DFT results

thallium selenide (Tl₂Se₅) (#12) by hybrid DFT (HSE06) -> unit-cell volume 406.0 Å³, number of atoms in the cell 14
trizinc dinitride (#167) by PET-OMat-S (machine-learned potential) -> unit-cell volume (hexagonal axes) 351.9 Å³, number of formula units Z 6
Ni2GeSi (P21) by DFT (PBEsol) -> unit-cell volume 95.41 Å³, number of atoms in the cell 8
TaNbC2 (R-3m) by DFT (PBEsol) -> conventional cell volume (hexagonal axes, 12 atoms) 131.9 Å³
cesium potassium silver arsenide (Cs₃KAg₂As₂) (#6) by hybrid DFT (HSE06) -> conventional cell volume 289.2 Å³, number of formula units Z 1
HfMoGe (Pnma) by DFT (PBEsol) -> unit cell volume (Z = 4) 201.0 Å³
Zn₂Cd₂TeSe₃ (#160) by MACE-MPA-0+D3(BJ) (machine-learned potential) -> volume of the unit cell (hexagonal axes, 24 atoms) 651.7 Å³
MoNbHf₄Se₆Te₆ (#1) by rVV10 -> unit cell volume (18 atoms) 495.4 Å³
TiPd₅ intermetallic (#65) by DFT (r2SCAN) -> volume of the conventional unit cell (Z = 2) 178.1 Å³
In₃Zn₃Ag₃Ti₂Zr (#35) by SOGGA -> volume of the unit cell 412.5 Å³, number of atoms in the cell 24
beryllium zinc sulfide (BeZnS₂) (#31) by SG4 -> volume of the conventional unit cell 131.6 Å³, number of atoms in the cell 8
iron rhodium oxide (Fe₃RhO₆) (#8) by r²SCAN+U -> unit cell volume 224.2 Å³, number of atoms in the cell 20, volume per atom 11.21 Å³
ScPt2Ge (Cmcm) by DFT (PBEsol) -> unit cell volume (16 atoms) 261.3 Å³
BaC2 (C2/c) by DFT (PBEsol) -> conventional cell volume 270.5 Å³, number of formula units Z 4
barium thorium phosphide (Ba₂ThP₂) (#166) by r²SCAN+rVV10 -> cell volume V (hexagonal axes, 15 atoms) 550.8 Å³
scheelite strontium tungsten oxide by DFT (PBEsol) -> conventional cell volume (Z = 4) 347.7 Å³, volume per atom 14.49 Å³
Zr₂FeRh intermetallic (#65) by BEEF-vdW -> volume of the unit cell 275.4 Å³, number of formula units Z 4, volume per atom 17.21 Å³
PaVO5 (Pbcm) by DFT (r2SCAN) -> volume of the unit cell (28 atoms) 376.6 Å³
Zn₃O₂Se (#36) by hybrid DFT (HSE06) -> unit cell volume (24 atoms) 356.2 Å³
wurtzite ZnTe (P63mc) by PBE+D3(BJ) -> unit-cell volume 112.8 Å³, number of formula units Z 2
Y₄SnBi₃ intermetallic (#221) by r²SCAN+rVV10 -> unit cell volume 246.5 Å³, number of atoms in the cell 8
Mg2Hg3Se5 (I-4m2) by WC -> cell volume 550.0 Å³, number of formula units Z 2, volume per atom 27.50 Å³
CdAg₂Sn intermetallic (#225) by PET-MAD-S 1.6 (machine-learned potential) -> unit-cell volume (Z = 4) 322.2 Å³, volume per atom 20.14 Å³
Ga3AlO6 (Cm) by DFT (PBEsol) -> unit-cell volume (20 atoms) 204.7 Å³, volume per atom 10.23 Å³